First-principles data

formula & space group & case & theory & remark & result \\
\hline
BeSiP2 & I-42d & - & r²SCAN & - & pressure coefficient of the highest-frequency mode 8.4 cm-1/GPa; γi of the highest-frequency mode 1.40; minimum mode Grüneisen parameter γ_min (ω ≥ 50 cm-1) -0.69; incompressibility 100 GPa \\
Ti5NbGa3 & P63/mcm & - & r²SCAN & - & principal EFG component Vzz at the Nb site 2.51 ×10²¹ V/m²; EFG asymmetry parameter η at the Nb site 0.00; magnitude of the Nb quadrupole coupling constant 19.4 MHz; position of the highest-frequency peak in the niobium NQR spectrum 3.24 MHz; principal EFG component Vzz at the Ga site 2.24 ×10²¹ V/m²; EFG asymmetry parameter η at the Ga site 0.26 \\
As1 Pt5 Tl1 & P4/mmm, tetragonal & - & r²SCAN + spin-orbit coupling & The undoped crystal's own electrons and holes change the coefficient by 10 μV/K or more up to 10²⁰ per cm³ at 300 K, up to 10²¹ at 600 K and up to 10²¹ at 900 K, and the second set's often at heavier doping and lower temperature too. Those values, of which some even have their sign reversed, hang on the overlap, and on giving electrons and holes the same relaxation time. r2SCAN can close a real gap. HSE06 gives these bands no gap & intrinsic Seebeck coefficient along the a axis at 300 K 1 μV K⁻¹; intrinsic Seebeck coefficient along the a axis at 600 K 2 μV K⁻¹; intrinsic Seebeck coefficient along the a axis at 900 K 0 μV K⁻¹; undoped c-axis Seebeck coefficient at 300 K -7 μV K⁻¹; undoped c-axis Seebeck coefficient at 600 K -13 μV K⁻¹; undoped c-axis Seebeck coefficient at 900 K -19 μV K⁻¹ \\
H6 Mg2 Na2 Ni1 & Pnma, orthorhombic & (101) facet, top layer Na, then 2 H (out of NaH2), Na, Na (out of NaH2) and NaH3 & r²SCAN & - & outward displacement of the outermost Na atoms relative to the slab centre -0.05 Å \\
Ge1 O4 Ti1 & I-4m2, tetragonal & - & PBE0 & - & calculated energy gap 4.77 eV \\
Ag1 Fe1 O8 Se2 & C2/m, monoclinic & - & r²SCAN+U & - & G 24.4 GPa; elastic modulus (E) 62.1 GPa; Poisson's ratio (μ) 0.27; mass density 4.53 g cm⁻³; modulus of hydrostatic compression 31.8 GPa; universal elastic anisotropy (AU) 2.6 \\
Bi1 Li2 Lu1 Te4 & P2/m, monoclinic & - & PET-MAD-S 1.6 (machine-learned potential) & - & ΔEf -1.02 eV atom⁻¹ \\
As4 Ga1 Ge2 Li1 & I-42m, tetragonal & - & r²SCAN & - & ΔEf -0.25 eV atom⁻¹ \\
Cr1 O9 Sr3 V2 & P-3m1, trigonal & - & r²SCAN+U & - & unscreened free-carrier plasma energy ħω_p 2.09 eV; lowest plasmon frequency 0.98 eV; width of the transparency window above the plasmon 1.17 eV; percentage of solar radiation absorbed by an opaque slab 76 %; fraction of daylight transmitted by a 10-nm-thick film 60 %; mean ε2 over 800–2500 nm (interband only, no Drude term) 1.5 \\
K2 S3 Th1 & C2/m, monoclinic & - & r²SCAN+rVV10 & - & hull distance 0.0 meV atom⁻¹; cohesive energy (E_coh) 4.89 eV atom⁻¹; mass density 3.93 g cm⁻³; SOC-corrected formation energy -1.986 eV atom⁻¹ \\
Na2 O6 Rh2 Zn1 & C2/m, monoclinic & - & r²SCAN & - & VBM offset between the two spin channels 0.32 eV; energy separation between the spin-up and spin-down conduction band minima 1.93 eV \\
K2 O8 Pb1 S2 & R-3m, rhombohedral & Ba substitutional on K, growth conditions giving the lowest defect formation energy & r²SCAN with HSE06 band edges & further charges may be stable & formation energy with the Fermi level at midgap 0.44 eV \\
Al1 Ga1 Hf1 & P-6m2, hexagonal & - & r²SCAN & - & V/N 17.1 Å³ per atom \\
n = 2 Ruddlesden–Popper Ba3Hf2S7 & - & [110], [001] shear strain component = +1.2% & B3LYP & - & calculated lowest direct band-gap energy E_dir 2.225 eV \\
Cs2PaUO6 & Fm-3m & - & r²SCAN & - & CBM effective mass 2.30 mₑ \\
Au4 In1 Sb1 Sn2 & Pmm2, orthorhombic & - & r²SCAN+D3(BJ)-ATM & - & ΔEf -0.11 eV atom⁻¹ \\